Q: What does r²SCAN give for PbHfS3 (R3c)?
A: The unit-cell volume (hexagonal axes) is 714.6 Å³, the number of formula units Z is 6 and the volume per atom is 23.82 Å³.